Calculated properties

Compound & Symmetry & Theory & Result \\
\hline
Hf2Rh5AlB2 & P4/mbm, #127 & DFT-r2SCAN & first-neighbor distance r(Rh–B) 2.22 Å; first-neighbor distance r(Hf–B) 2.59 Å; first-neighbor distance r(Rh–Al) 2.62 Å \\
TlH2Cl3 & C2/c, #15 & DFT-r2SCAN & zz component of the Tl electric-field-gradient tensor in its principal axis system -6.10 ×10²¹ V/m²; asymmetry parameter of the electric field gradient at Tl 0.26; zz component of the H electric-field-gradient tensor in its principal axis system 1.39 ×10²¹ V/m²; asymmetry parameter of the electric field gradient at H 0.01; magnitude of the H quadrupole coupling constant 0.096 MHz; position of the highest-frequency peak in the hydrogen NQR spectrum 0.073 MHz \\
LaAuAl3 & I4mm & DFT-r2SCAN & colour parameter L* 80; CIELAB a* 1; b* 2; C* (CIELAB color) 2 \\
aluminum tribromide & P21/c, #14 & r2SCAN+D4 & theoretical smallest direct gap 4.69 eV \\
SrBiO2F & P21/m, #11 & DFT-r2SCAN & B/G 2.08; P-wave velocity VP 3.39 km/s; shear-wave speed cs 1.84 km/s; average elastic wave velocity vm 2.05 km/s; Debye temperature 229 K; minimal lattice thermal conductivity (k_min) 0.55 W/(m K) \\
CrNiPt2 & I4/mmm, #139 & DFT-r2SCAN & magnetic moment 0.00 μB per atom \\
LiIn5O8 & F-43m, #216 & DFT-r2SCAN & formation energy relative to the convex hull 56 meV/atom; E_coh 4.42 eV atom⁻¹; theoretical density 6.39 g/cc \\
Y2FeNi9 & Cmmm, #65 & DFT-r2SCAN & DOS at the Fermi level 0.68 per eV per atom \\
Ta2CTeS & P3m1, #156 & r2SCAN+rVV10 & interband contribution to ε2 at 3 eV 14; interband contribution to ε2 at 5 eV 11 \\
Sc3Si2 & P4/mbm, #127 & DFT-r2SCAN & bulk modulus B 94.5 GPa \\
Sr3AgFe2O8 & Pmm2, #25 & r2SCAN+U & stiffness matrix element C11 265 GPa; stiffness matrix element C12 111 GPa; stiffness matrix element C13 89.4 GPa; stiffness matrix element C22 205 GPa; stiffness matrix element C23 68.3 GPa; stiffness matrix element C33 217 GPa \\
CuGa11Se30 & P1, #1 & DFT-HSE06 & theoretical bandgap energy 0.68 eV \\